Computed values

r2SCAN+rVV10 gives monoclinic C<sub>7</sub>H<sub>6</sub>HgI<sub>2</sub>N<sub>2</sub> [P2<sub>1</sub>/c, no. 14] an energy above the ground-state hull of 185 meV atom⁻¹, a cohesive energy of 4.59 eV/atom, a ρ of 3.61 g/cm³ and a formation energy with SOC of -0.082 eV/atom.